First-principles data

Crystal & Space group & System & Functional & Margin from the conduction edge up to the lowest empty d level by G0W0 from r2SCAN [eV] \\
\hline
Mn$_2$O$_5$Sr$_2$ & Pbam & start: r²SCAN & spin-polarised G0W0@r²SCAN & 0.00 \\